* ZrTiZnGa (I-4m2): r2SCAN density of states within about 0.2 eV of the Fermi level 0.743 states/eV per atom, mean Fermi velocity 3.200 10⁵ m/s
* YbFe4Ge2 (P4_2/mnm), (001) surface plane, d_slab = 9.4 Å: PBEsol (remark: doubtful) density of states within about 0.2 eV of the Fermi level 1.308 states/eV per atom
* BaAuZnGe2 (I4mm): PBEsol density of states within about 0.2 eV of the Fermi level 0.324 states/eV per atom, shear modulus (Hill average) 33.89 GPa, Young's modulus (Hill average) 87.50 GPa, elastic constant C11 119.5 GPa, elastic constant C12 37.11 GPa, elastic constant C13 52.69 GPa
* WMoSiN (Pmm2): r2SCAN density of states within about 0.2 eV of the Fermi level 0.377 states/eV per atom, mean Fermi velocity 3.962 10⁵ m/s, Drude plasma energy (mean over directions) 4.049 eV, resistivity times mean free path, ρλ (mean over directions) 15.50 10⁻¹⁶ Ω m²
* HfZr2Se3Te3 (P3m1), at 1.5 GPa: r²SCAN+rVV10 density of states within about 0.2 eV of the Fermi level 0.196 states/eV per atom
* BeAg2SnTe4 (I-42m): MS-B86bl density of states within about 0.2 eV of the Fermi level 0.143 states/eV per atom
* B2 RhGa (Pm-3m): PBEsol density of states within about 0.2 eV of the Fermi level 0.421 states/eV per atom, mean Fermi velocity 4.711 10⁵ m/s, Drude plasma energy (mean over directions) 5.275 eV, resistivity times mean free path, ρλ (mean over directions) 13.95 10⁻¹⁶ Ω m²
* InAlB2P4 (P3m1), biaxially strained by -3% in the (0001) plane: SCAN+rVV10 density of states within about 0.2 eV of the Fermi level 0.171 states/eV per atom, energy relative to the unstrained cell 21.95 meV/atom, mean in-plane stress, positive in tension -6.825 GPa
* ZrAuAl (Imma): AM05 (remark: doubtful: the average over energy may be far from the value at the Fermi level itself, and can even change the other way) density of states within about 0.2 eV of the Fermi level 1.153 states/eV per atom
* Ir5InAl4 (P4/mmm): HSE06 density of states within about 0.2 eV of the Fermi level 0.188 states/eV per atom
* CaLaCdCu (F-43m): PBEsol density of states within about 0.2 eV of the Fermi level 0.759 states/eV per atom, mean Fermi velocity 3.847 10⁵ m/s, shear modulus (Hill average) 21.27 GPa, Young's modulus (Hill average) 55.75 GPa, elastic constant C11 71.64 GPa, elastic constant C12 37.79 GPa
* MoRu3 (Pmm2), -1% uniaxial strain along [010]: PBEsol density of states within about 0.2 eV of the Fermi level 0.889 states/eV per atom, mean Fermi velocity 4.613 10⁵ m/s, energy relative to the unstrained cell 2.469 meV/atom, uniaxial stress, positive in tension -5.609 GPa
* Zr2C (R-3m): r2SCAN density of states within about 0.2 eV of the Fermi level 0.552 states/eV per atom, mean Fermi velocity 3.941 10⁵ m/s, shear modulus (Hill average) 65.16 GPa, Young's modulus (Hill average) 166.3 GPa, elastic constant C11 279.2 GPa, elastic constant C12 67.10 GPa
* TiMn2Al (P4/mmm): WC density of states within about 0.2 eV of the Fermi level 0.594 states/eV per atom, mean Fermi velocity 2.337 10⁵ m/s, spin polarisation near the Fermi level -57.78 %, largest spin moment on one atom 1.695 μB
* SrAuGe2 (Cmcm): r2SCAN density of states within about 0.2 eV of the Fermi level 0.367 states/eV per atom
* D022 TaPt3 (I4/mmm): AM05 density of states within about 0.2 eV of the Fermi level 0.389 states/eV per atom, mean Fermi velocity 5.304 10⁵ m/s